r2SCAN+U gives TaScMgO$_{5}$ (space group P$\bar{1}$) a volume of the conventional unit cell (Z = 2) of 185.4 Å³.

r2SCAN gives ZnCu$_{2}$NiLi$_{2}$ (space group C2/m) a volume of the conventional unit cell of 160.7 Å³ and a number of formula units Z of 2.

r2SCAN gives GeSc$_{2}$Se$_{2}$Te$_{2}$ (space group I$\bar{4}$m2) a volume of the conventional unit cell (Z = 2) of 366.8 Å³.

PBEsol predicts that Sn$_{4}$AgCdMg$_{2}$Sr$_{2}$ (space group C222) has a volume of the conventional unit cell of 531.1 Å³ and a number of formula units Z of 2.

r2SCAN+rVV10 gives Ca$_{3}$SiBr$_{2}$ (space group Immm) a volume of the conventional unit cell (Z = 2) of 341.0 Å³.

r2SCAN gives MoVNbO$_{8}$ (space group Cm) a volume of the conventional unit cell of 295.6 Å³ and a number of atoms in the cell of 22.

PET-OMat-S (machine-learned potential) gives PdMoHf$_{2}$ (space group P4/mmm) a volume of the conventional unit cell (4 atoms) of 72.95 Å³.

r2SCAN predicts that Ir$_{6}$LaGe$_{6}$ (space group P6/mmm) has a volume of the conventional unit cell of 213.1 Å³ and a number of atoms in the cell of 13.

SevenNet-0 (machine-learned potential) predicts that Sc2ZnGeO6 (space group R3) has a volume of the conventional unit cell (hexagonal axes, Z = 3) of 335.6 Å³.

r2SCAN predicts that quadruple perovskite Mn$_{4}$Cu$_{3}$CeO$_{12}$ has a volume of the conventional unit cell of 388.0 Å³ and a number of formula units Z of 2.

r2SCAN+U gives Fe3(PO4)2(OH)2 (space group P21/c) a volume of the conventional unit cell of 358.0 Å³ and a number of formula units Z of 2.

r2SCAN+rVV10 gives Ag$_{8}$Pt$_{17}$Ge$_{3}$ (space group R32) a volume of the conventional unit cell (hexagonal axes, 84 atoms) of 1307 Å³.

r2SCAN gives ScBiCa$_{2}$O$_{6}$ (space group P2$_{1}$/c) a volume of the conventional unit cell of 257.0 Å³, a number of formula units Z of 2 and a volume per atom of 12.85 Å³.

LDA gives Pb2SeTe (space group C2/m) a volume of the conventional unit cell of 471.3 Å³, a number of formula units Z of 4 and a volume per atom of 29.46 Å³.

PBE+U gives Nb$_{2}$Ni$_{2}$BaO$_{9}$ (space group Cmc2$_{1}$) a volume of the conventional unit cell (Z = 4) of 761.6 Å³.

r2SCAN gives Zn$_{2}$Pd$_{4}$Ba$_{3}$ (space group C2/m) a volume of the conventional unit cell (18 atoms) of 453.2 Å³ and a volume per atom of 25.18 Å³.

SCAN gives MnBa$_{2}$Te$_{3}$ (space group Pnma) a volume of the conventional unit cell (24 atoms) of 885.1 Å³ and a volume per atom of 36.88 Å³.

optB88-vdW gives NaB15 (space group Imma) a volume of the conventional unit cell (64 atoms) of 507.5 Å³.

r2SCAN+U gives VSn$_{3}$Sr$_{4}$O$_{12}$ (space group P2$_{1}$/c) a volume of the conventional unit cell of 1032 Å³ and a number of atoms in the cell of 80.

PBEsol gives Al$_{3}$NPAs (space group P3m1) a volume of the conventional unit cell (6 atoms) of 105.3 Å³.

MACE-MPA-0 (machine-learned potential) gives Ru$_{2}$GeSn (space group P4/mmm) a volume of the conventional unit cell of 60.97 Å³ and a number of atoms in the cell of 4.

SevenNet-0 (machine-learned potential) gives AlMn$_{5}$Ti$_{6}$ (space group Immm) a volume of the conventional unit cell (24 atoms) of 329.7 Å³ and a volume per atom of 13.74 Å³.

PBEsol gives MoSi2-type AlAu$_{2}$ a volume of the conventional unit cell (6 atoms) of 96.85 Å³.

LDA gives In$_{2}$Sn$_{2}$Te$_{5}$ (space group Cm) a volume of the conventional unit cell of 547.8 Å³, a number of atoms in the cell of 18 and a volume per atom of 30.43 Å³.